First-principles data

Within DFT-HSE06, P_i in rhombohedral ordered Ga0.5Al0.5P in R3m is found to have a (0/1+) CTL above the VBM of 0.91 eV, a (0/1+) CTL below the CBM of 1.35 eV, a (1−/0) CTL above the VBM of 1.11 eV and a (1−/0) CTL below the CBM of 1.16 eV.

Within DFT-r2SCAN, trigonal PtSrTeO6 in P312 is found to have a Te–O nearest-neighbor distance of 1.95 Å, a Pt–O nearest-neighbor distance of 2.01 Å and a Sr–O nearest-neighbor distance of 2.52 Å.

orthorhombic Ga2TaZr3 in Fmm2 was studied in DFT-r2SCAN (remark: metallic, and in good metals electrons carry most of the heat), where its κe (Wiedemann–Franz, 300 K) equals 18 W m⁻¹ K⁻¹, its Pugh's ductility index (B/G) equals 1.64, its longitudinal speed of sound equals 5.30 km s⁻¹, its transverse elastic wave velocity vt equals 3.07 km s⁻¹, its average speed of sound equals 3.41 km s⁻¹, its Debye temperature (ΘD) equals 379 K and its minimum phonon thermal conductivity equals 0.89 W m⁻¹ K⁻¹.

monoclinic Pt3PdB2 in Pm was studied in DFT-r2SCAN, where its real part of the relative permittivity at 633 nm equals 6.7 and its ε2 at 633 nm equals 18.